According to DFT-r2SCAN, hole self-trapping in IrSiS (space group No. 14) (remark: no self-trapped carrier was found) has a trapping energy E_trap of 0.00 eV.

According to r2SCAN+rVV10, hole self-trapping in KLi2AsSe4 (space group No. 121) (remark: no self-trapped carrier was found) has a trapping energy E_trap of 0.00 eV.

At the r2SCAN+rVV10 level, hole self-trapping in AgCd2InSe4 (space group No. 121) (remark: no self-trapped carrier was found) shows a trapping energy E_trap of 0.00 eV.

According to DFT-r2SCAN, hole self-trapping in SmOF (space group No. 166) has a trapping energy E_trap of 0.76 eV, an Et − Ev of 2.28 eV, an energy cost of the lattice distortion of 1.52 eV and a hopping activation energy Ea of 0.13 eV.

At the r2SCAN+rVV10 level, a self-trapped electron polaron in Sr3AlAs3 (space group No. 64) (remark: no self-trapped carrier was found) shows a trapping energy E_trap of 0.00 eV.

According to DFT-r2SCAN, hole self-trapping in KSrCoH6 (space group No. 216) has a trapping energy E_trap of 0.81 eV, an Et − Ev of 1.68 eV, an energy cost of the lattice distortion of 0.87 eV and a hopping activation energy Ea of 0.30 eV.

According to DFT-r2SCAN, hole self-trapping in ordered Mg0.75Zn0.25O (space group No. 123) has a trapping energy E_trap of 0.16 eV, an Et − Ev of 1.39 eV, an energy cost of the lattice distortion of 1.23 eV and a hopping activation energy Ea of 0.07 eV.

At the DFT-r2SCAN level, a self-trapped electron polaron in Ba2Si5N8 (space group No. 31) (remark: no self-trapped carrier was found) shows a trapping energy E_trap of 0.00 eV.

According to r2SCAN+rVV10, a self-trapped electron polaron in CsCuS4 (space group No. 19) has a trapping energy E_trap of 0.94 eV, a trap level below the conduction band edge of 1.62 eV, an energy cost of the lattice distortion of 0.68 eV and a hopping activation energy Ea of 0.04 eV.

At the r2SCAN+rVV10 level, a self-trapped electron in C28H22N2O18Sm2 (space group P-1) (remark: the carrier may be free) shows a trapping energy E_trap of 0.46 eV, a trap level below the conduction band edge of 1.08 eV and an energy cost of the lattice distortion of 0.62 eV.

According to DFT-r2SCAN, hole self-trapping in BaGa4O7 (space group No. 31) has a trapping energy E_trap of 0.92 eV, an Et − Ev of 2.14 eV, an energy cost of the lattice distortion of 1.22 eV and a hopping activation energy Ea of 0.41 eV.

According to DFT-r2SCAN, a self-trapped hole in Ca2Hf7O16 (space group R-3) has a trapping energy E_trap of 0.66 eV, an Et − Ev of 1.90 eV, an energy cost of the lattice distortion of 1.24 eV and a hopping activation energy Ea of 0.40 eV.

At the DFT-r2SCAN level, a self-trapped hole in δ′-SrSiO3 (space group P21/c) shows a trapping energy E_trap of 1.01 eV, an Et − Ev of 2.61 eV and an energy cost of the lattice distortion of 1.60 eV.

At the DFT-r2SCAN level, a self-trapped electron polaron in RbVO(P2O7) (space group No. 14) shows a trapping energy E_trap of 0.77 eV, a trap level below the conduction band edge of 1.59 eV, an energy cost of the lattice distortion of 0.82 eV and a hopping activation energy Ea of 0.15 eV.